Simulation summary

Formula; Space group; Functional; Result
LaCuPb; P6₃/mmc; GGA-PBE; "volume of the unit cell 156.9 Å³; number of formula units Z 2"
Pd₃Ge; I4/mcm; DFT-LDA; "volume of the unit cell 228.1 Å³; number of formula units Z 4"
YLu₃S₃O₄; Amm2; r²SCAN; volume of the unit cell (22 atoms) 356.5 Å³
rock-salt ZrN; Fm-3m; GGA-PBE; volume of the unit cell (Z = 4) 97.07 Å³
Y₂SiMoO₈; I4̄; SevenNet-0+D3(BJ) (machine-learned potential); "volume of the unit cell 282.6 Å³; number of formula units Z 2"
lithium nickel dioxide; C2/c; r2SCAN+U; volume of the unit cell (16 atoms) 133.4 Å³
Zr₄AgCu; I422; r²SCAN; volume of the unit cell (12 atoms) 242.2 Å³
Rb₂SnClBr₅; I4mm; SCAN+rVV10; "volume of the unit cell 579.2 Å³; number of formula units Z 2"